First-principles data

Al2Se3 (P3m1), sheet, 3 layers
functional: PET-MAD-S 1.6+D3(BJ) (machine-learned potential)
cleaving energy: 0.40 J/m2

NbMo2SSe5 (Cm), sheet, 1 layer
functional: r2SCAN+D3(BJ)
cleaving energy: 0.48 J/m2

ZrSe2 (P-6m2), two-dimensional structure, 1 layer
functional: HSE06+D3
cleaving energy: 0.54 J/m2

WSTe (Pm), two-dimensional structure, 1 layer
functional: optB88-vdW
cleaving energy: 0.41 J/m2

FeMoO4Cl (P4/nmm), sheet, 2 layers
functional: r2SCAN+rVV10
remark: not the ground state
cleaving energy: 0.51 J/m2

NiSe (R-3m), two-dimensional structure, 3 layers
functional: rVV10
cleaving energy: 0.59 J/m2

V2Pt3S3Se7 (Cm), two-dimensional structure, 2 layers
functional: rVV10
cleaving energy: 0.49 J/m2

ScBr3 (R-3), two-dimensional structure, 3 layers
functional: rVV10
cleaving energy: 0.26 J/m2